First-principles data

Ni2TiAl (111) surface (space group Fm-3m, #225), Ti termination above Ni by r²SCAN => work function 2.82 eV
Pt4NbV3 (space group I4/mmm, #139) by HSE12 => volume 14.4 Å³ per atom